* PtAg [Pm-3m]: EAM (force field) cell volume (Z = 1) 31.92 Å³
* trigonal MoHfSi2C4 [P3m1, #156]: hybrid DFT (HSE06) unit cell volume (Z = 1) 97.94 Å³
* ferroelectric orthorhombic ZrO2: DFT (PBEsol) (remark: doubtful) unit cell volume (Z = 4) 133.8 Å³
* monoclinic NbTiHfN3 [C2, #5]: DFT (PBEsol) volume of the unit cell 125.5 Å³, number of atoms in the cell 12
* monoclinic Ti2Te [C2/m, #12]: DFT (r2SCAN) cell volume (24 atoms) 493.6 Å³
* tetragonal InCu2Ca [P4/mmm, #123]: PET-OMAD-S (machine-learned potential) unit cell volume 74.11 Å³, number of formula units Z 1
* wurtzite ZnS: hybrid DFT (HSE06) volume of the conventional unit cell 79.93 Å³, number of formula units Z 2, volume per atom 19.98 Å³
* wurtzite BeO [P63mc]: DFT (r2SCAN) cell volume (4 atoms) 27.40 Å³
* hexagonal Pt2BaSi [P6_3/mmc, #194]: DFT (r2SCAN) conventional cell volume (Z = 2) 182.1 Å³
* vacancy-ordered double perovskite PtRb2Br6 [Fm-3m, #225]: HSEsol volume of the unit cell 1129 Å³, number of atoms in the cell 36
* smithsonite (ZnCO3) [R-3c]: vdW-DF2 cell volume V (hexagonal axes) 305.1 Å³, number of atoms in the cell 30
* tetragonal AlZn2Sr5 [I4/mcm, #140]: DFT (r2SCAN) cell volume 1165 Å³, number of atoms in the cell 32, volume per atom 36.42 Å³
* L12 Ni3Si: GFN1-xTB (tight binding) unit cell volume (4 atoms) 50.41 Å³
* rhombohedral GdBa2SbO6 [R-3, #148]: DFT (r2SCAN) cell volume V (hexagonal axes) 459.3 Å³, number of formula units Z 3
* Sr2CaIn2As4 [C2/m]: DFT (PBEsol) unit cell volume (Z = 2) 475.1 Å³
* triclinic Ti3Lu4O12 [P1, #1]: DFT (r2SCAN) unit cell volume (Z = 1) 224.4 Å³, volume per atom 11.81 Å³